Cu3O14V4Zn in #1 | r²SCAN | energy above hull 2 meV/atom | cohesive energy 5.23 eV/atom | density 3.89 g/cm³